Computed values

Compound, Space group, Case, Method, Result
TaCuGe, P4/nmm, -, PBEsol, softest optical mode frequency at q = 0 (negative if unstable) 75.53 cm⁻¹; basal-plane ρe-ph at 300 K 41.31 μΩ·cm; phonon contribution to the c-axis resistivity at 300 K 29.74 μΩ·cm; total EPC strength λ 0.307; electron mean free path λ (300 K) 12.47 nm
Al1 Ni5, Cmmm, -, r2SCAN, softest optical mode frequency at q = 0 (negative if unstable) 190.0 cm⁻¹
C2 Co1 Sc1, Amm2, -, LDA, softest optical mode frequency at q = 0 (negative if unstable) 231.4 cm⁻¹
Pt1 Si1 Ti1, P63mc, -, HSE06, softest optical mode frequency at q = 0 (negative if unstable) 93.44 cm⁻¹
C3H6N8O6, P-1, at 1 GPa, rVV10, softest optical mode frequency at q = 0 (negative if unstable) 40.55 cm⁻¹
As4 Be5 Ca1, P-3m1, -, PET-MAD-S 1.6 (machine-learned potential), softest optical mode frequency at q = 0 (negative if unstable) -220.2 cm⁻¹
As4 Se5, P21/m, -, HSE06+D3(BJ), softest optical mode frequency at q = 0 (negative if unstable) 26.58 cm⁻¹
Hf3ScAg4, I4mm, -, MACE-MPA-0 (machine-learned potential), softest optical mode frequency at q = 0 (negative if unstable) 61.12 cm⁻¹
Mg1 O3 Ti1, Cmcm, at the lattice parameters of MgSiO3, r2SCAN, softest optical mode frequency at q = 0 (negative if unstable) 59.25 cm⁻¹
La1 O4 W1, Cmmm, -, r2SCAN, softest optical mode frequency at q = 0 (negative if unstable) -84.33 cm⁻¹
CaCu, Cmcm, on the lattice of SrCu, SevenNet-0 (machine-learned potential), softest optical mode frequency at q = 0 (negative if unstable) 85.50 cm⁻¹
Ge2 Ni1 Pd2 Ru1, P-4m2, -, HSE06, softest optical mode frequency at q = 0 (negative if unstable) 80.62 cm⁻¹